Simulation summary

1. hcp Ru: GGA-PBE unit-cell volume (2 atoms) 27.54 Å³
2. Sr2Al6O11 (No. 58): PBE0 unit-cell volume (Z = 4) 899.8 Å³
3. Fr2AgAu5S4 (No. 2): GGA-PBEsol unit-cell volume (Z = 1) 355.1 Å³
4. CuNiCoSnS4 (P1): r2SCAN+rVV10 unit-cell volume (Z = 2) 300.0 Å³
5. ScIn2GaN4 (No. 160): r²SCAN unit-cell volume (hexagonal axes) 277.3 Å³, number of formula units Z 3
6. Ba4SeS3 (P2/m): r2SCAN+rVV10 unit-cell volume 263.8 Å³, number of formula units Z 1
7. AcPdO3 (No. 62): r²SCAN unit-cell volume 271.0 Å³, number of atoms in the cell 20
8. ZrMnFeSi2 (No. 119): r²SCAN unit-cell volume (10 atoms) 144.0 Å³
9. YMnIr2Al (No. 119): BEEF-vdW (remark: not the ground state) unit-cell volume (10 atoms) 181.6 Å³
10. CdHg4S5 (I-4m2): rev-vdW-DF2 unit-cell volume 533.1 Å³, number of atoms in the cell 20, volume per atom 26.66 Å³
11. BiSbO4 (No. 65): GGA-PBEsol unit-cell volume 171.6 Å³, number of formula units Z 2, volume per atom 14.30 Å³
12. Hf2Rh2In (No. 127): r²SCAN unit-cell volume (10 atoms) 183.4 Å³
13. NiAgZn5 (No. 123): GGA-PBEsol unit-cell volume (7 atoms) 101.4 Å³
14. CdPb4S2Se3 (No. 44): AM05 unit-cell volume (20 atoms) 720.6 Å³
15. TaNb6In (No. 166): r²SCAN unit-cell volume (hexagonal axes) 440.9 Å³, number of formula units Z 3, volume per atom 18.37 Å³
16. LaHfP2 (R-3m): GGA-PBEsol unit-cell volume (hexagonal axes, Z = 3) 255.1 Å³
17. CdSbS2Br (No. 12): LDA unit-cell volume 462.1 Å³, number of formula units Z 4, volume per atom 23.10 Å³
18. HgCd2S3 (No. 36): r²SCAN unit-cell volume (24 atoms) 614.6 Å³
19. C10H14MgN4O8 (No. 2): r2SCAN+rVV10 unit-cell volume 333.4 Å³, number of atoms in the cell 37, volume per atom 9.010 Å³
20. Ru3IrO8 (No. 65): r²SCAN unit-cell volume (Z = 2) 252.2 Å³
21. HfZrTi2O8 (Cmm2): PET-MAD-S 1.6 (machine-learned potential) unit-cell volume 276.8 Å³, number of formula units Z 2
22. SbPbS2 (No. 194): PET-OMAD-S (machine-learned potential) unit-cell volume (Z = 2) 209.7 Å³, volume per atom 26.21 Å³
23. cubic Cs2ZrI6: GGA-PBEsol unit-cell volume 1537 Å³, number of atoms in the cell 36
24. PbCdSTe (No. 160): PET-OMat-S (machine-learned potential) unit-cell volume (hexagonal axes) 332.8 Å³, number of formula units Z 3